Within r²SCAN, Sc6Mn2In (space group Immm) is found to have a magnetic moment per formula unit of 0.00 μB.
CuNi₂O₃ (space group I4/mmm, #139) was studied in GGA-PBE (remark: other calculations of this phase find no net moment), where its total spin moment equals 3.30 μB/formula unit.